DFT results

1. OsTlOCl4 (space group C2/m, no. 12): rVV10 volume of the conventional unit cell 311.5 Å³, number of formula units Z 2
2. cubic SrSnO3 (space group Pm-3m, no. 221): CHGNet 0.3.0 (machine-learned potential) volume of the conventional unit cell 69.65 Å³, number of formula units Z 1, volume per atom 13.93 Å³
3. TaNbW2C2 (space group Pm, no. 6): hybrid DFT (HSE06) cell volume V 78.03 Å³, number of atoms in the cell 6, volume per atom 13.01 Å³
4. GaAlPBi (space group Pmm2, no. 25): TM unit-cell volume 100.8 Å³, number of formula units Z 1, volume per atom 25.19 Å³
5. SrGe2IBr5 (space group Cm, no. 8): rev-vdW-DF2 unit cell volume (Z = 2) 599.2 Å³
6. Ru7Rh (space group P-6m2, no. 187): GFN1-xTB (tight binding) unit cell volume (8 atoms) 112.8 Å³
7. Pt6Ag2B (space group Fm-3m, no. 225): optB86b-vdW unit cell volume (Z = 4) 540.4 Å³
8. Sn2Ge3Si3 (space group Cm, no. 8): PET-MAD-S 1.6 (machine-learned potential) unit-cell volume (16 atoms) 393.5 Å³
9. SrCaMn4O8 (space group Immm, no. 71): PBE+U unit cell volume (28 atoms) 380.0 Å³
10. TlInAsBr (space group Fmmm, no. 69): DFT (PBE) unit cell volume 1009 Å³, number of formula units Z 8, volume per atom 31.52 Å³
11. wurtzite SiC: MACE-MPA-0+D3(BJ) (machine-learned potential) volume of the conventional unit cell (Z = 2) 41.61 Å³
12. SiSn (space group P63mc, no. 186): DFT (LDA) cell volume 103.4 Å³, number of formula units Z 2, volume per atom 25.86 Å³
13. Sc2TaB2 (space group C2/c, no. 15): PET-OMat-S (machine-learned potential) unit cell volume 327.4 Å³, number of atoms in the cell 20, volume per atom 16.37 Å³
14. CuAgIn4Sn4 (space group Amm2, no. 38): hybrid DFT (HSE06) cell volume 484.5 Å³, number of formula units Z 2, volume per atom 24.22 Å³
15. InSbS (space group C2/m): HSE06+D3(BJ) unit cell volume 327.2 Å³, number of atoms in the cell 12
16. Nb3CO2 (space group Amm2, no. 38): MACE-MPA-0 (machine-learned potential) (remark: doubtful: it relaxed to a cell whose proportions differ from the given one's by over 8%) volume of the unit cell (Z = 2) 137.8 Å³
17. InAl2Sb3 (space group Imm2, no. 44): DFT (r2SCAN) cell volume 374.5 Å³, number of atoms in the cell 12
18. WNi3Ga2 (space group P4/mmm): PET-OMat-S (machine-learned potential) conventional cell volume (6 atoms) 75.93 Å³
19. Rb12AuU5Br36 (space group P-1): r2SCAN+U volume of the conventional unit cell (54 atoms) 2014 Å³
20. Be2PN3 (space group Cmc21, no. 36): DFT (r2SCAN) unit-cell volume 187.4 Å³, number of formula units Z 4, volume per atom 7.810 Å³
21. beta-Ge3N4 (space group P63/m): DFT (PBE) cell volume 180.0 Å³, number of atoms in the cell 14
22. Fe3GaSi2 (space group P4/mmm, no. 123): DFT (r2SCAN) unit cell volume 63.66 Å³, number of atoms in the cell 6
23. BeSO4 (space group Cc, no. 9): hybrid DFT (HSE06) unit cell volume 294.0 Å³, number of atoms in the cell 24, volume per atom 12.25 Å³
24. Y3BiO (space group Pm-3m): DFT (LDA) volume of the unit cell 103.7 Å³, number of formula units Z 1
25. NiCu3Ag2 (space group P-3m1): EAM (force field) unit cell volume 83.58 Å³, number of atoms in the cell 6
26. B1 BaO: DFT (PBE) conventional cell volume (8 atoms) 175.7 Å³
27. CsBaBr2Cl (space group Pnma, no. 62): DFT (PBE) conventional cell volume 840.6 Å³, number of formula units Z 4
28. WCo (space group P4/mmm, no. 123): DFT (LDA) unit-cell volume (2 atoms) 24.88 Å³
29. ZnMn4S2Te3 (space group R3m, no. 160): PET-OMat-S (machine-learned potential) unit cell volume (hexagonal axes, Z = 3) 813.0 Å³
30. TiNbSi2 (space group C2/m, no. 12): DFT (PBEsol) conventional cell volume (8 atoms) 119.1 Å³
31. MgAu2Ga (space group P63/mmc, no. 194): DFT (PBEsol) unit cell volume (Z = 2) 142.5 Å³, volume per atom 17.81 Å³
32. SrAuAg (space group P-6m2, no. 187): DFT (r2SCAN) volume of the conventional unit cell 77.98 Å³, number of formula units Z 1